Simulation summary

Al4InSbAs4 in R3m, rhombohedral | DFT-PBEsol | unit cell volume (hexagonal axes) 752.4 Å³ | number of formula units Z 3
AgYO2 in R-3m, rhombohedral | DFT-r2SCAN | cell volume (hexagonal axes) 197.9 Å³ | number of formula units Z 3